crystal  space group  functional  result
Hf₂VS₃Se₃  R3, rhombohedral  r²SCAN+rVV10  unit-cell volume (hexagonal axes, 27 atoms) 602.7 Å³; volume per atom 22.32 Å³
CsGeF₅  Imma, orthorhombic  r²SCAN  unit-cell volume 511.0 Å³; number of formula units Z 4
AuAl  P2₁3, cubic  r²SCAN-L  unit-cell volume 135.1 Å³; number of atoms in the cell 8
ScAuGe  P-6m2, hexagonal  r²SCAN  unit-cell volume (Z = 2) 111.7 Å³
Mg2Hg2S3Te  R3m  PET-MAD-S 1.6 (machine-learned potential)  unit-cell volume (hexagonal axes) 645.6 Å³; number of atoms in the cell 24; volume per atom 26.90 Å³
In₂GaAlO₄  I-4, tetragonal  HSE  unit-cell volume 247.3 Å³; number of formula units Z 2
Na₉NTe₃  Pm-3m, cubic  PET-OMat-S (machine-learned potential)  unit-cell volume (Z = 1) 341.7 Å³
Ta₂Rh₂GaAl  Amm2, orthorhombic  r²SCAN  unit-cell volume 181.3 Å³; number of atoms in the cell 12
AuCu₂GaTe₄  Pmm2, orthorhombic  PET-MAD-S 1.6 (machine-learned potential)  unit-cell volume 218.5 Å³; number of formula units Z 1
Sr₃CuMoO₆  C2/c, monoclinic  PET-OMat-S (machine-learned potential)  unit-cell volume 661.9 Å³; number of atoms in the cell 44
RbMn(PO₄)₂  P-1, triclinic  r²SCAN+U  unit-cell volume (12 atoms) 166.1 Å³; volume per atom 13.84 Å³
GeSb₄S₇  P-3m1, trigonal  rev-vdW-DF2  unit-cell volume (12 atoms) 282.3 Å³
SrAu₂InGa  I-4m2, tetragonal  r²SCAN  unit-cell volume (Z = 2) 233.2 Å³
Th3P4-type La₃Se₄  -  r²SCAN  unit-cell volume (28 atoms) 754.3 Å³; volume per atom 26.94 Å³
NaAlTe₂  I4/mcm, tetragonal  GGA-PBEsol  unit-cell volume (16 atoms) 446.9 Å³
Sr₂TiSnO₆  Fm-3m, cubic  revPBE  unit-cell volume (Z = 4) 534.3 Å³